[SevenNet-0 (machine-learned potential)] lutetium oxide chloride (No. 129): cell volume V = 113.6 Å³, number of formula units Z = 2